When the (110) surface of Pd17Se15 in Pm-3m (slab: large) is calculated with RPBE, the adsorption energy of H by RPBE is -0.30 eV, the adsorption energy of CO by RPBE is -0.97 eV and the adsorption energy of H less that of CO by RPBE is 0.67 eV.